DFT results

TlPb2PuBr8 (space group P2/m, no. 10)
functional: r²SCAN+U
onset of opposite-spin states below the top of the valence band: 0.22 eV
E_CBM(opposite spin) − E_CBM: 1.11 eV

Rb2HgNpCl6 (space group R3, no. 146)
functional: r²SCAN+U
onset of opposite-spin states below the top of the valence band: 0.05 eV
E_CBM(opposite spin) − E_CBM: 0.65 eV

NH4VP2O7 (space group P2_1/c, no. 14)
functional: r²SCAN+U
onset of opposite-spin states below the top of the valence band: 1.70 eV
E_CBM(opposite spin) − E_CBM: 1.28 eV

TlUCl4 (space group C2/c, no. 15)
functional: r²SCAN+U
onset of opposite-spin states below the top of the valence band: 1.97 eV
E_CBM(opposite spin) − E_CBM: 1.12 eV

Rb2LiVF6 (space group Fm-3m, no. 225)
functional: r²SCAN+U
onset of opposite-spin states below the top of the valence band: 3.24 eV
E_CBM(opposite spin) − E_CBM: 1.24 eV

Cs4KPu3O12 (space group I4/m, no. 87)
functional: r²SCAN+U
onset of opposite-spin states below the top of the valence band: 0.23 eV
E_CBM(opposite spin) − E_CBM: 0.42 eV

BaNi(SeO3)2 (space group C2/c, no. 15)
functional: r²SCAN+U
onset of opposite-spin states below the top of the valence band: 0.37 eV
E_CBM(opposite spin) − E_CBM: 1.99 eV

PuO2(SO4) (space group P21/c)
functional: r²SCAN+U
onset of opposite-spin states below the top of the valence band: 0.01 eV
E_CBM(opposite spin) − E_CBM: 0.29 eV

Al2Cr4Se9 (space group P-3c1, no. 165)
functional: r²SCAN
onset of opposite-spin states below the top of the valence band: 0.13 eV
E_CBM(opposite spin) − E_CBM: 0.78 eV

Rb2Pd4U6S17 (space group P4/mnc)
functional: r²SCAN
onset of opposite-spin states below the top of the valence band: 0.87 eV
E_CBM(opposite spin) − E_CBM: 0.38 eV

SrV6O11 (space group P2_1/m, no. 11)
functional: r²SCAN+U
onset of opposite-spin states below the top of the valence band: 0.16 eV
E_CBM(opposite spin) − E_CBM: 0.73 eV

CaInNpCl6 (space group P-31c)
functional: r²SCAN+U
onset of opposite-spin states below the top of the valence band: 0.62 eV
E_CBM(opposite spin) − E_CBM: 0.79 eV

CrAmO6 (space group C2, no. 5)
functional: r²SCAN+rVV10
onset of opposite-spin states below the top of the valence band: 0.28 eV
E_CBM(opposite spin) − E_CBM: 0.90 eV

BiCu3O2(SeO3)2Br (space group Pmmn)
functional: r²SCAN+U+rVV10
onset of opposite-spin states below the top of the valence band: 0.04 eV
E_CBM(opposite spin) − E_CBM: 1.91 eV

CuV2O6 (space group P-1, no. 2)
functional: r²SCAN
onset of opposite-spin states below the top of the valence band: 0.28 eV
E_CBM(opposite spin) − E_CBM: 0.93 eV

Cr2P5O16 (space group P2/c, no. 13)
functional: r²SCAN+U
onset of opposite-spin states below the top of the valence band: 0.99 eV
E_CBM(opposite spin) − E_CBM: 3.35 eV